Calculated properties

dolomite-type B2MgO6Sn, Li(Mg), growth conditions giving the lowest defect formation energy / r²SCAN with HSE06 band edges (remark: further charges may be stable) / formation energy ΔE_f with the Fermi level at the center of the bandgap: 0.74 eV
CaMn3O12Ti4 (110) in Im-3, No. 204 / r2SCAN meta-GGA / E_surf: 1.2 J m⁻²
B4Mn2W in Immm, No. 71 / r2SCAN meta-GGA / bulk modulus K: 274 GPa
Mg3S4Zn in P-43m, No. 215, temperature: 300 / r2SCAN meta-GGA / r2SCAN BTE lattice thermal conductivity along c at 300 K: 17.63 W/(m K)
AgSe3 in I4/mmm, No. 139 / r2SCAN meta-GGA / enthalpy of formation: 0.0 eV per atom
sodium(110)–tin monoxide (001) (litharge type) interface / r²SCAN+rVV10 (remark: this method failed its lab check) / work of separation: 0.29 J m⁻² / adhesion work (no more than twice the surface energy of the metal): 0.29 J m⁻² / wetting angle: 83 °
S4Se3Sn2TeZr2 in P3m1, No. 156, superlattice with 4/4 periodicity / rev-vdW-DF2 / enthalpy of formation: -0.9 eV per atom
Y4Mg5In in C2/m / r2SCAN meta-GGA / enthalpy of formation: -0.2 eV per atom
H2ILa2P in P-3m1, No. 164 / r2SCAN meta-GGA / volume per atom: 22 Å^3/atom
Br2H2Si in Fdd2, No. 43 / r²SCAN+rVV10 / shortest Si–H bond length: 1.47 Å / shortest Si–Br bond length: 2.22 Å
AgMg6Rh2 in P42/mnm, No. 136 / r2SCAN meta-GGA / Fermi-level DOS projected onto Rh 4d orbitals (per eV per Rh atom): 0.52 / Fermi-level DOS projected onto Ag 4d orbitals (per eV per Ag atom): 0.030
O5V3 in P-1, No. 2 / r²SCAN+U / elastic stiffness constant C45: -1.7 GPa / elastic stiffness constant C46: -5.4 GPa / elastic stiffness constant C56: -11.6 GPa
GeOs2Si2 in Pbcn, No. 60 / r2SCAN meta-GGA / crystal density: 11.69 g/cm³ / ΔE vs. competing phases: 32 meV/atom / cohesive energy per atom: 6.18 eV per atom
tungsten(110)/single-layer arsenene contact / r²SCAN+rVV10 with HSE06 band edges (remark: the sheet didn't stay whole; this method failed a lab check: a barrier's change between two contacts, against spectra) / electron barrier height: 1.096 eV / hole barrier height: 1.009 eV
Ti2MoAl in P4/mmm / r2SCAN meta-GGA / volume per atom: 16 Å^3/atom
La8Sb5As in I-4 / r²SCAN+rVV10 / per-atom electron population of the occupied La(5d) states: 2.2 / occupied La 5d band centre relative to E_F: -2.07 eV / per-atom electron population of the occupied La(4f) states: 0.2 / occupied La 4f band centre relative to E_F: -1.74 eV / per-atom electron population of the occupied Sb(5s) states: 1.5 / occupied Sb 5s band centre relative to E_F: -9.27 eV
CoNbTi4 in P4/mmm, No. 123, +6.75% [001]/[100] shear strain / r2SCAN meta-GGA / ⟨d_NN⟩: 2.670 Å / minimum distance from Nb to its nearest neighbors: 2.833 Å / first-shell Nb bond distance (max.): 3.084 Å
CoFeGeRu in P3m1, No. 156, ordered, space group P3m1, 67% unlike pairs / HISS / calculated bandgap energy: 0.0 eV
MgOZr3 in Pm-3m, No. 221, neutral Zr(Mg), 35-atom cell, μ_i = μ_i(pure element) / DFT (PBEsol) / formation energy E_f: -0.4 eV
Ca8PtSn2 in C2/m, No. 12 / r2SCAN meta-GGA / imaginary part of the interband dielectric function at 0.5 eV: 30 / imaginary part of the interband dielectric function at 0.75 eV: 29 / imaginary part of the interband dielectric function at 1 eV: 25 / imaginary part of the interband dielectric function at 1.25 eV: 20 / imaginary part of the interband dielectric function at 1.5 eV: 16 / imaginary part of the interband dielectric function at 2 eV: 15
Br12Ce2Tl5 in C2/m, No. 12 / r²SCAN+U / E_above_hull: 96 meV/atom / crystal density: 5.08 g/cm³
Ag2CdS2Se2Si in Fmm2, No. 42, evaluated at temperature T = 300 K / r2SCAN meta-GGA / κ_lat: 0.58 W/(m K) / isotopically pure lattice thermal conductivity: 0.58 W/(m K) / lattice thermal conductivity at a grain size of 100 nm: 0.48 W/(m K) / thermal diffusivity of the lattice: 0.36 mm²/s / ρc_v: 1.59 MJ/(m³ K) / specific-heat-weighted anharmonic phonon linewidth in percent of frequency: 6.4
Au3Zn contact to gallium phosphide (110) / r2SCAN meta-GGA / energy per unit interface area: 0.77 J m⁻²
SrFe3Si2 in P63/mmc / r2SCAN meta-GGA / Re(ε) at 633 nm: -3.6 / ε″(633 nm): 11
Co5(TeO3)4Br2 in C2/c / r²SCAN+U+rVV10 / calculated bandgap energy: 3.1 eV
parageorgbokiite (Cl2Cu5O8Se2) / HSE06 hybrid DFT / calculated bandgap energy: 3.3 eV
BeCd3Te4 in I-42m, No. 121 / r²SCAN+rVV10 and r²SCAN / elastic stiffness constant C11: 62.6 GPa / elastic stiffness constant C12: 39.0 GPa / elastic stiffness constant C13: 39.1 GPa / elastic stiffness constant C33: 60.9 GPa / elastic stiffness constant C44: 24.1 GPa / elastic stiffness constant C66: 24.7 GPa
CsF4O2Re in P-421m, No. 113 / r²SCAN+rVV10 / size of the Re NMR quadrupolar coupling C_Q: 1349 MHz / highest nuclear quadrupole resonance frequency of rhenium: 380 MHz / V_zz at the O nucleus: 7.57 ×10²¹ V/m² / EFG asymmetry parameter η at the O site: 0.30 / size of the O NMR quadrupolar coupling C_Q: 4.69 MHz / highest nuclear quadrupole resonance frequency of oxygen: 1.38 MHz
CoI4Li2 in I-42m, No. 121 / r²SCAN+U+rVV10 shifted to the HSE06 gap / refractive index in the long-wavelength limit: 1.90 / electronic part of the relative permittivity (ε_el): 3.61 / refractive index at 589 nm: 1.96 / long-wavelength Δn: 0.004 / 589 nm birefringence: 0.002 / Abbe number (ν_d): 19
Mg3Pd2Zn4 in C2/m, No. 12 / r2SCAN meta-GGA / Fermi-level DOS projected onto Pd 4d orbitals (per eV per Pd atom): 0.11 / Fermi-level DOS projected onto Zn 3d orbitals (per eV per Zn atom): 0.005
HfIr6Mg5 in Cmmm, No. 65 / r2SCAN meta-GGA / Fermi-level DOS including spin-orbit effects: 0.39 per eV per atom / binding energy per atom relative to free atoms (SOC included): 4.93 eV per atom
KFe(SO4)2·H2O in P21/m, No. 11 / r²SCAN+U / elastic stiffness constant C46: 10.4 GPa